Computed values

With r2SCAN, we obtain for Zn5S3Se2 (I-4m2) a volume of the unit cell of 415.8 Å³ and a number of formula units Z of 2.

With r2SCAN, we obtain for AgBa<sub>2</sub>GeSi<sub>2</sub> (Fmmm) a volume of the unit cell of 1304 Å³, a number of atoms in the cell of 48 and a volume per atom of 27.16 Å³.

Calculations on PaTlO<sub>3</sub> (Pm-3m) with PBEsol yield a volume of the unit cell of 82.50 Å³ and a number of formula units Z of 1.

Calculations on Ag<sub>3</sub>CaSr (Cmcm) with r2SCAN yield a volume of the unit cell (20 atoms) of 535.0 Å³.

With MACE-MPA-0 (machine-learned potential), we obtain for Al<sub>4</sub>CoGd<sub>2</sub>Si<sub>2</sub> (I4/mmm) a volume of the unit cell (18 atoms) of 329.7 Å³.

Calculations on tavorite-type LiNiSO<sub>4</sub>F with r²SCAN+U yield a volume of the unit cell of 172.8 Å³ and a number of formula units Z of 2.

Calculations on Cu2GaAlO4 (P-3m1) with PBE yield a volume of the unit cell of 86.73 Å³ and a number of formula units Z of 1.

Calculations on PbGe<sub>3</sub> (P-4m2) with r2SCAN yield a volume of the unit cell of 108.4 Å³ and a number of atoms in the cell of 4.

With EAM (force field), we obtain for Au<sub>7</sub>Co (I4/mmm) (remark: doubtful) a volume of the unit cell (16 atoms) of 260.0 Å³.

Calculations on double perovskite NbScBa<sub>2</sub>O<sub>6</sub> (Fm-3m) with r2SCAN yield a volume of the unit cell (40 atoms) of 559.1 Å³.

With r2SCAN, we obtain for SiO<sub>2</sub> (Ia-3d) a volume of the unit cell (72 atoms) of 1040 Å³.

Calculations on Sn<sub>2</sub>GeSe<sub>6</sub> (C2/m) with MACE-MPA-0+D3(BJ) (machine-learned potential) yield a volume of the unit cell of 439.4 Å³ and a number of atoms in the cell of 18.

With HSE06, we obtain for ZnCdMgTe<sub>3</sub> (Imm2) a volume of the unit cell of 391.7 Å³ and a number of atoms in the cell of 12.

Calculations on Hf3Se5Te (R3) with PBE+D3(BJ) yield a volume of the unit cell (hexagonal axes) of 679.6 Å³ and a number of atoms in the cell of 27.

With r2SCAN, we obtain for SnMg<sub>4</sub>SiO<sub>8</sub> (I-4) a volume of the unit cell (28 atoms) of 348.7 Å³.

Calculations on CaCo7O12 (Im-3) with PET-OMat-S (machine-learned potential) (remark: not the ground state) yield a volume of the unit cell of 369.1 Å³ and a number of atoms in the cell of 40.

With PBEsol, we obtain for SiSn (Pmma) a volume of the unit cell of 106.7 Å³ and a number of formula units Z of 2.

Calculations on LiK<sub>2</sub>Sb (R3m) with r²SCAN+D3(BJ) yield a volume of the unit cell (hexagonal axes, Z = 3) of 381.9 Å³.

Calculations on TiMn<sub>8</sub>Sr<sub>5</sub>Ba<sub>4</sub>O<sub>27</sub> (R3m) with r2SCAN yield a volume of the unit cell (hexagonal axes) of 1735 Å³ and a number of formula units Z of 3.

With BEEF-vdW, we obtain for Ir<sub>2</sub>HfB<sub>2</sub> (I4/mmm) a volume of the unit cell (Z = 2) of 124.7 Å³.

Calculations on RbCoTaS3 (P21/m) with r2SCAN yield a volume of the unit cell of 257.0 Å³ and a number of atoms in the cell of 12.

With r2SCAN, we obtain for Sn<sub>2</sub>ZnPdBa (P4/nmm) a volume of the unit cell (10 atoms) of 249.7 Å³.

Calculations on Zn<sub>5</sub>CuNi<sub>2</sub> (I4/mmm) with MACE-MPA-0 (machine-learned potential) yield a volume of the unit cell (16 atoms) of 204.7 Å³.

With r2SCAN, we obtain for VNi2 (Cmcm) a volume of the unit cell (Z = 4) of 134.5 Å³.

With PBEsol, we obtain for Y<sub>2</sub>Ge<sub>2</sub>O<sub>7</sub> (C2/m) a volume of the unit cell of 307.8 Å³ and a number of formula units Z of 2.

With r²SCAN+rVV10, we obtain for Sr2Pb3In6Te5 (P4/mmm) a volume of the unit cell (Z = 1) of 516.5 Å³ and a volume per atom of 32.28 Å³.

With r2SCAN, we obtain for In<sub>2</sub>CO (R-3m) a volume of the unit cell (hexagonal axes, Z = 6) of 356.0 Å³ and a volume per atom of 14.84 Å³.

With SCAN, we obtain for cubic AlLaO<sub>3</sub> (Pm-3m) a volume of the unit cell of 54.48 Å³, a number of formula units Z of 1 and a volume per atom of 10.90 Å³.

Calculations on theta-Al<sub>2</sub>O<sub>3</sub> (C2/m) with rigid-ion Morse (force field) yield a volume of the unit cell of 178.7 Å³, a number of atoms in the cell of 20 and a volume per atom of 8.935 Å³.

Calculations on Mg<sub>5</sub>OS<sub>4</sub> (I-4m2) with r2SCAN yield a volume of the unit cell (20 atoms) of 392.4 Å³.

With r2SCAN, we obtain for Li2SiAs2 (I-42d) a volume of the unit cell (Z = 4) of 390.6 Å³ and a volume per atom of 19.53 Å³.

Calculations on TiNbN<sub>2</sub> (R3m) with r2SCAN yield a volume of the unit cell (hexagonal axes, 12 atoms) of 151.9 Å³ and a volume per atom of 12.66 Å³.